DFT results

We ran SevenNet-0+D3(BJ) (machine-learned potential) on Hf₃S₄Se₂ (space group P3̄m1, no. 164) and found that its volume of the unit cell is 199.4 Å³, its number of atoms in the cell is 9 and its volume per atom is 22.16 Å³. We ran PBEsol on Fe₃O₆Te (space group R3, no. 146) and found that its volume of the unit cell (hexagonal axes, 30 atoms) is 325.3 Å³. When CdMgSe₂ (space group I4̄2d, no. 122) is calculated with PBEsol, the volume of the unit cell (16 atoms) is 434.3 Å³ and the volume per atom is 27.14 Å³. We ran PBEsol on chalcopyrite ZnSiAs2 (space group I-42d) and found that its volume of the unit cell is 341.7 Å³ and its number of formula units Z is 4. We ran PBEsol on Ba₂HgP₂ (space group Cmc2₁, no. 36) and found that its volume of the unit cell (20 atoms) is 586.3 Å³ and its volume per atom is 29.32 Å³. We ran PW91 on halite (ClNa) and found that its volume of the unit cell (8 atoms) is 185.2 Å³ and its volume per atom is 23.14 Å³. We ran r2SCAN on chalcopyrite GeP₂Zn and found that its volume of the unit cell (16 atoms) is 318.4 Å³. When Cl₂INaSn (space group P2₁/m, no. 11) is calculated with r2SCAN+rVV10, the volume of the unit cell is 311.3 Å³ and the number of formula units Z is 2. We ran SOGGA on CsRbZn2SbP (space group P-3m1) and found that its volume of the unit cell (12 atoms) is 361.6 Å³. When MgPt₅Ti₄ (space group P4/mmm, no. 123) is calculated with r2SCAN, the volume of the unit cell (10 atoms) is 154.0 Å³. We ran r2SCAN on Cs₄P₂Zn (space group R3̄m, no. 166) and found that its volume of the unit cell (hexagonal axes) is 907.0 Å³ and its number of formula units Z is 3. When BO₄V (space group I4̄, no. 82) is calculated with r2SCAN+U, the volume of the unit cell is 167.3 Å³, the number of formula units Z is 2 and the volume per atom is 13.94 Å³.